{"formula": "HfPtSi", "sg": "F-43m", "xc": "PET-OMAD-S+D3(BJ) (machine-learned potential)", "volume of the conventional unit cell [Å³]": 214.8, "number of atoms in the cell": 12}
{"formula": "PdNiCuAl", "sg": "I-4m2", "xc": "r2SCAN meta-GGA", "volume of the conventional unit cell [Å³]": 99.85, "number of formula units Z": 2}
{"formula": "UCoGa5", "sg": "P4/mmm", "xc": "PET-MAD-S 1.6 (machine-learned potential)", "unit cell volume (Z = 1) [Å³]": 116.4, "volume per atom [Å³]": 16.63}
{"formula": "AlTaSe2S2", "sg": "P-1, #2", "xc": "r2SCAN+D3(BJ)", "volume of the conventional unit cell [Å³]": 261.0, "number of atoms in the cell": 12}
{"formula": "TaNbW2S5O3", "sg": "Cm, #8", "xc": "DFT (PBEsol)", "unit-cell volume [Å³]": 379.7, "number of atoms in the cell": 24}
{"formula": "thorium digermanide (ThGe2)", "sg": "I4_1/amd, #141", "xc": "r2SCAN meta-GGA", "unit-cell volume [Å³]": 275.0, "number of formula units Z": 4, "volume per atom [Å³]": 22.92}
{"formula": "hafnium silicon selenide (HfSiSe)", "sg": "P4/nmm, #129", "xc": "r2SCAN+rVV10", "unit cell volume (Z = 2) [Å³]": 107.9}
{"formula": "Sn2GeSeTe2", "sg": "P3m1", "xc": "DFT (PBE)", "unit-cell volume (6 atoms) [Å³]": 179.3, "volume per atom [Å³]": 29.89}
{"formula": "In4PAs3", "sg": "Pmm2", "xc": "DFT (PBEsol)", "volume of the conventional unit cell (8 atoms) [Å³]": 220.2, "volume per atom [Å³]": 27.53}
{"formula": "YLuPBiO8", "sg": "I-4m2", "xc": "r2SCAN+D3(BJ)", "cell volume V (24 atoms) [Å³]": 323.8, "volume per atom [Å³]": 13.49}
{"formula": "3R-MoS2", "sg": "R3m", "xc": "DFT-LDA", "volume of the unit cell (hexagonal axes, Z = 3) [Å³]": 151.5, "volume per atom [Å³]": 16.83}
{"formula": "Ag5PO4F2", "sg": "Amm2", "xc": "r2SCAN meta-GGA", "unit cell volume (24 atoms) [Å³]": 332.0}